DFT results

| formula | space group | functional | remark | result |
|---|---|---|---|---|
| Sr2CaIrO6 | P2_1/c, No. 14 | r2SCAN shifted to the HSE06 gap | - | static index of refraction (electronic only) 2.31; ε∞ 5.32; refractive index at a wavelength of 589 nm 2.74; optical birefringence (λ → ∞) 0.061; Δn(589 nm) 0.236; photon energy at which the direct absorption coefficient reaches 1 μm⁻¹ 2.22 eV |
| ScNi4Cu2 | I4/mmm, No. 139 | r²SCAN | metallic, and in good metals electrons carry most of the heat | Pugh ratio (K/G) 3.09; vl 5.53 km s⁻¹; S-wave velocity VS 2.63 km s⁻¹; average sound velocity 2.96 km s⁻¹; Debye characteristic temperature 383 K; κph,min 1.1 W/mK |